amorphous Ge–As–Se–S (23 at.% Ge, 34 at.% As, 23.6 at.% Se and 19.4 at.% S) was studied in HSE06 hybrid DFT (remark: a learned potential made the glass), where its computed gap without tail states equals 1.933 eV.
amorphous Ge–Sb–Te (17 at.% Ge, 17 at.% Sb and 66 at.% Te) was studied in HSE06 hybrid DFT (remark: a learned potential made the glass), where its computed gap without tail states equals 1.213 eV.
amorphous Ge–As–Te–Se (19 at.% Ge, 14 at.% As, 32.2 at.% Te and 34.8 at.% Se) was studied in HSE06 hybrid DFT (remark: a learned potential made the glass), where its computed gap without tail states equals 1.683 eV.
amorphous Ge–Si–As–Te–Se (18 at.% Ge, 13 at.% Si, 27 at.% As, 7.1 at.% Te and 34.9 at.% Se) was studied in HSE06 hybrid DFT (remark: a learned potential made the glass), where its computed gap without tail states equals 1.87 eV.
amorphous Sb–Te (21 at.% Sb and 79 at.% Te) was studied in HSE06 hybrid DFT (remark: a learned potential made the glass), where its computed gap without tail states equals 1.058 eV.